Computed values

PBEsol+D3(BJ) predicts that As$_3$Ge$_2$PZn$_2$ in C2 has a mean electron effective mass of 0.05 m_e.
MS2 predicts that MoO$_6$Pb$_3$ in C2/m has a mean electron effective mass of 0.62 m_e.